Simulation summary

Calculations on tetragonal Tl₂AgF₆ in #136 with DFT-r2SCAN yield a plasma energy of 2.61 eV, a √⟨v_F²⟩ of 5.61 ×10⁵ m/s, a ρ0λ product of 40.8 ×10⁻¹⁶ Ω m², a smallest intraband plasma frequency of 1.98 eV, a maximum plasma frequency of 2.88 eV and a ρλ product along the best axis of 33.7 ×10⁻¹⁶ Ω m².
Calculations on Ba2ZnIn4Al3 in P-4m2 with DFT-r2SCAN yield a plasma energy of 3.83 eV, a √⟨v_F²⟩ of 7.08 ×10⁵ m/s, a ρ0λ product of 26.1 ×10⁻¹⁶ Ω m², a smallest intraband plasma frequency of 2.32 eV, a maximum plasma frequency of 4.39 eV and a ρλ product along the best axis of 21.0 ×10⁻¹⁶ Ω m².
Calculations on tetragonal Cr₂AlB₂ in #127 with DFT-r2SCAN yield a plasma energy of 3.43 eV, a √⟨v_F²⟩ of 3.13 ×10⁵ m/s, a ρ0λ product of 13.8 ×10⁻¹⁶ Ω m², a smallest intraband plasma frequency of 2.09 eV, a maximum plasma frequency of 5.16 eV and a ρλ product along the best axis of 6.46 ×10⁻¹⁶ Ω m².
With DFT-r2SCAN, we obtain for tetragonal BaCo₂Ge₂ in #139 a plasma energy of 2.39 eV, a √⟨v_F²⟩ of 3.91 ×10⁵ m/s, a ρ0λ product of 34.8 ×10⁻¹⁶ Ω m², a smallest intraband plasma frequency of 2.01 eV, a maximum plasma frequency of 3.01 eV and a ρλ product along the best axis of 23.3 ×10⁻¹⁶ Ω m².
With DFT-r2SCAN, we obtain for tetragonal NiCuZn₅ in #123 a plasma energy of 8.03 eV, a √⟨v_F²⟩ of 9.90 ×10⁵ m/s, a ρ0λ product of 7.97 ×10⁻¹⁶ Ω m², a smallest intraband plasma frequency of 7.60 eV, a maximum plasma frequency of 8.24 eV and a ρλ product along the best axis of 7.68 ×10⁻¹⁶ Ω m².
With DFT-r2SCAN, we obtain for tetragonal Cr₃NiIr₄ in #139 a plasma energy of 4.08 eV, a √⟨v_F²⟩ of 2.91 ×10⁵ m/s, a ρ0λ product of 9.63 ×10⁻¹⁶ Ω m², a smallest intraband plasma frequency of 2.35 eV, a maximum plasma frequency of 4.71 eV and a ρλ product along the best axis of 7.46 ×10⁻¹⁶ Ω m².
Calculations on monoclinic Nb₂Se₂S in #11 with DFT-r2SCAN yield a plasma energy of 1.87 eV, a √⟨v_F²⟩ of 2.77 ×10⁵ m/s, a ρ0λ product of 41.7 ×10⁻¹⁶ Ω m², a smallest intraband plasma frequency of 1.00 eV, a maximum plasma frequency of 2.53 eV and a ρλ product along the best axis of 25.5 ×10⁻¹⁶ Ω m².
Calculations on Pt5Al2Si in Pbam with DFT-r2SCAN yield a plasma energy of 4.26 eV, a √⟨v_F²⟩ of 5.16 ×10⁵ m/s, a ρ0λ product of 15.1 ×10⁻¹⁶ Ω m², a smallest intraband plasma frequency of 3.72 eV, a maximum plasma frequency of 4.73 eV and a ρλ product along the best axis of 13.8 ×10⁻¹⁶ Ω m².
With DFT-r2SCAN, we obtain for tetragonal Mg₅Pd₄Pt in #123 a plasma energy of 6.67 eV, a √⟨v_F²⟩ of 9.62 ×10⁵ m/s, a ρ0λ product of 11.1 ×10⁻¹⁶ Ω m², a smallest intraband plasma frequency of 5.27 eV, a maximum plasma frequency of 7.27 eV and a ρλ product along the best axis of 9.21 ×10⁻¹⁶ Ω m².
Calculations on orthorhombic Pt₃In₂Ge in #63 with DFT-r2SCAN yield a plasma energy of 5.50 eV, a √⟨v_F²⟩ of 8.31 ×10⁵ m/s, a ρ0λ product of 14.5 ×10⁻¹⁶ Ω m², a smallest intraband plasma frequency of 4.65 eV, a maximum plasma frequency of 6.28 eV and a ρλ product along the best axis of 11.0 ×10⁻¹⁶ Ω m².
With DFT-r2SCAN, we obtain for orthorhombic Pd₅ZnAl₂ in #55 a plasma energy of 3.85 eV, a √⟨v_F²⟩ of 6.22 ×10⁵ m/s, a ρ0λ product of 22.0 ×10⁻¹⁶ Ω m², a smallest intraband plasma frequency of 3.46 eV, a maximum plasma frequency of 4.39 eV and a ρλ product along the best axis of 18.1 ×10⁻¹⁶ Ω m².
Calculations on hexagonal YAu₆Zn₆ in #191 with DFT-r2SCAN yield a plasma energy of 4.72 eV, a √⟨v_F²⟩ of 7.92 ×10⁵ m/s, a ρ0λ product of 18.5 ×10⁻¹⁶ Ω m², a smallest intraband plasma frequency of 4.44 eV, a maximum plasma frequency of 5.22 eV and a ρλ product along the best axis of 16.4 ×10⁻¹⁶ Ω m².